We ran Hartree-Fock+SOC on BaZrO3 (I4/mcm) (remark: doubtful) and found that its unit cell volume is 302.7 Å³ and its number of formula units Z is 4.
We ran r2SCANh on RbLaF4 (P4/mmm) and found that its conventional cell volume is 109.5 Å³ and its number of atoms in the cell is 6.
When ScCu2O4 (I4_1/a) is calculated with HSE06, the unit cell volume (28 atoms) is 276.6 Å³.
We ran r2SCAN+rVV10 on defect chalcopyrite HgAl2Se4 and found that its unit-cell volume is 357.3 Å³ and its number of atoms in the cell is 14.
We ran r2SCAN on full-Heusler Fe2CrSi and found that its conventional cell volume (Z = 4) is 171.5 Å³ and its volume per atom is 10.72 Å³.
When SnC (P6_3mc) is calculated with PBEsol, the volume of the conventional unit cell is 127.4 Å³ and the number of atoms in the cell is 8.
When BaAu6Ge (R-3m) is calculated with r2SCAN, the volume of the conventional unit cell (hexagonal axes) is 546.2 Å³ and the number of atoms in the cell is 24.
We ran r2SCAN on Cs2Ti2O5 (C2/m) and found that its volume of the unit cell is 323.3 Å³, its number of atoms in the cell is 18 and its volume per atom is 17.96 Å³.
We ran r2SCAN+rVV10 on In5Sb6 (P-3m1) and found that its volume of the conventional unit cell (11 atoms) is 379.5 Å³.
We ran SCAN on YInN2 (R-3m) and found that its unit-cell volume (hexagonal axes, 12 atoms) is 162.9 Å³.
When Rb4FeGe2O7 (P-1) is calculated with PBE+U, the volume of the conventional unit cell (Z = 1) is 295.3 Å³.
When CuPtNiAl3 (P4mm) is calculated with MACE-MPA-0 (machine-learned potential), the unit cell volume (6 atoms) is 78.99 Å³.
We ran rMS-RPBEl on Nb3Pd2 (I4/mmm) and found that its volume of the unit cell (Z = 2) is 164.0 Å³.
When AgCoAlF6 (P321) is calculated with PBE+U, the conventional cell volume (Z = 3) is 345.3 Å³ and the volume per atom is 12.79 Å³.
We ran PBEsol on CrReO6 (P4mm) and found that its cell volume V is 101.5 Å³ and its number of formula units Z is 1.
We ran PBEsol+D3 on WZ AlAs and found that its volume of the conventional unit cell (4 atoms) is 91.77 Å³ and its volume per atom is 22.94 Å³.
We ran r2SCAN+rVV10 on In3Al2F9 (P6_3/m) and found that its unit cell volume is 554.7 Å³ and its number of formula units Z is 2.
When SrTi2SnO6 (P4/mmm) is calculated with AM05, the cell volume (Z = 1) is 119.0 Å³.
When Fe9Pt2Co (P4/mmm) is calculated with PET-OMat-S (machine-learned potential), the conventional cell volume is 151.2 Å³ and the number of formula units Z is 1.
When orthorhombic BaI2 (Pnma) is calculated with BLYP, the conventional cell volume (12 atoms) is 595.0 Å³ and the volume per atom is 49.58 Å³.
When PtPdSi2 (Pmc21) is calculated with PET-OMAD-S (machine-learned potential), the cell volume V (Z = 2) is 117.7 Å³ and the volume per atom is 14.71 Å³.
When LiY2Cu2 (P4/mbm) is calculated with r2SCAN+D3(BJ), the cell volume V is 208.4 Å³ and the number of formula units Z is 2.
We ran PBEsol on Zr3Sn (Pm-3m) and found that its unit cell volume is 86.05 Å³, its number of atoms in the cell is 4 and its volume per atom is 21.51 Å³.
When ZnGaF6 (R-3) is calculated with r2SCAN, the unit cell volume (hexagonal axes, 24 atoms) is 280.1 Å³.